Computed values

crystal & symmetry & functional & remark & result \\
\hline
ordered Cs$_{0.5}$Rb$_{0.5}$SeH & Pm & r2SCAN+rVV10 & - & conventional cell volume 182.8 Å³; number of atoms in the cell 6; volume per atom 30.46 Å³ \\
Sc2Cr3O12 & R-3 & r2SCAN meta-GGA & - & cell volume V (hexagonal axes) 1743 Å³; number of formula units Z 6 \\
Fe$_{5}$Pt$_{4}$Ni & Pmmm & EAM (force field) & - & conventional cell volume 124.7 Å³; number of formula units Z 1 \\
TlHGeF6 & P1 & DFT (PBEsol) & doubtful & unit cell volume 141.4 Å³; number of atoms in the cell 9; volume per atom 15.71 Å³ \\
MgCd2ZnTe4 & P-42m & DFT-LDA & - & unit cell volume 247.3 Å³; number of atoms in the cell 8 \\
Nb (niobium) & Im-3m & r2SCAN meta-GGA & - & conventional cell volume (2 atoms) 36.09 Å³ \\
CdAlAsSe & R3m & r2SCAN-L & - & unit cell volume (hexagonal axes) 306.3 Å³; number of atoms in the cell 12 \\
NaLuO2 & R3m & HSE06 hybrid DFT & - & cell volume V (hexagonal axes, Z = 3) 164.3 Å³ \\
Gd$_{2}$ZrO$_{5}$ & C2/c & r2SCAN meta-GGA & - & volume of the conventional unit cell (Z = 4) 449.6 Å³ \\
Zr2InC MAX phase & P63/mmc & SCAN & - & cell volume V (8 atoms) 146.2 Å³ \\
ScPdZnSi$_{2}$ & I-4m2 & r2SCAN meta-GGA & - & cell volume V 157.6 Å³; number of formula units Z 2 \\
2H-silver cobalt oxide & P6$_{3}$/mmc & PBE+U & - & unit cell volume (Z = 2) 89.51 Å³ \\
Mg2SnS4 & I4/mmm & DFT-LDA & - & cell volume V 271.0 Å³; number of atoms in the cell 14 \\
Mo4Cu & I4/m & EAM (force field) & - & cell volume 152.7 Å³; number of atoms in the cell 10 \\
Ta2VC3 & P4/nmm & DFT (PBEsol) & - & volume of the unit cell (Z = 2) 124.1 Å³ \\
MgTl$_{2}$Pb & P4/nmm & r2SCAN meta-GGA & - & cell volume (Z = 2) 225.4 Å³; volume per atom 28.17 Å³ \\
hcp rhenium & P6$_{3}$/mmc & DFT (PBE) & - & unit cell volume (2 atoms) 29.90 Å³ \\
CuInSiO$_{4}$ & Imma & MACE-MPA-0 (machine-learned potential) & - & cell volume V 326.1 Å³; number of atoms in the cell 28 \\
CuCNTe & R3m & MACE-MPA-0 (machine-learned potential) & - & volume of the conventional unit cell (hexagonal axes, 12 atoms) 286.7 Å³ \\
B2 TiRu & Pm-3m & DFT (PBE) & - & unit cell volume 29.21 Å³; number of atoms in the cell 2 \\
Ru$_{5}$Ir & R32 & DFT (PBEsol) & - & volume of the unit cell (hexagonal axes) 241.8 Å³; number of atoms in the cell 18; volume per atom 13.43 Å³ \\
Ga5AlP6 & C222 & r2SCAN meta-GGA & - & unit-cell volume 487.4 Å³; number of formula units Z 2; volume per atom 20.31 Å³ \\
CsKPtC$_{2}$ & P3m1 & PET-OMat-S (machine-learned potential) & - & volume of the conventional unit cell (Z = 1) 138.3 Å³ \\
Fe$_{3}$AlInSi$_{3}$ & P-1 & MACE-MPA-0 (machine-learned potential) & - & unit cell volume 206.5 Å³; number of atoms in the cell 16 \\
Ti$_{4}$CrCo$_{10}$Ge$_{5}$ & R-3m & r2SCAN meta-GGA & - & volume of the conventional unit cell (hexagonal axes) 724.8 Å³; number of atoms in the cell 60 \\
CaSeO$_{4}$ (calcium selenate) & Pmn2$_{1}$ & PET-OMat-S (machine-learned potential) & - & volume of the conventional unit cell 183.1 Å³; number of formula units Z 2 \\
BaSr$_{2}$In$_{3}$Sn$_{3}$H$_{3}$ & R3 & HSE06 hybrid DFT & - & unit cell volume (hexagonal axes, Z = 3) 916.9 Å³ \\
thortveitite-type indium germanate & C2/m & SevenNet-l3i5 (machine-learned potential) & - & unit cell volume (22 atoms) 296.8 Å³ \\
Li$_{2}$ZrTeO$_{6}$ & R3 & r2SCAN meta-GGA & - & unit cell volume (hexagonal axes) 321.6 Å³; number of atoms in the cell 30; volume per atom 10.72 Å³ \\
CaMgSn2P4 & I-4 & PET-MAD-S 1.6+D3(BJ) (machine-learned potential) & - & unit cell volume (16 atoms) 424.0 Å³ \\
GdYO$_{2}$ & R-3m & r2SCAN meta-GGA & - & cell volume V (hexagonal axes, Z = 3) 218.9 Å³; volume per atom 18.24 Å³ \\
SrHfP2O8 & P-3m1 & r2SCAN+D3(BJ) & - & unit cell volume 165.1 Å³; number of atoms in the cell 12 \\